Calculated properties

BaSr2(AsO4)2 [R-3m], holes
functional: r²SCAN+SOC
remark: The holes are so heavy that they may hop rather than move in bands, which the calculation assumes
maximum PF/τ at 300 K: 16 ×10¹⁰ W/(m K² s)
maximum PF/τ at 600 K: 19 ×10¹⁰ W/(m K² s)
maximum PF/τ at 900 K: 20 ×10¹⁰ W/(m K² s)